Computed values

formula; space group; method; density of electronic states at ε_F [per eV per atom]
Ba3RhAu; P21/m; DFT (r2SCAN); 0.82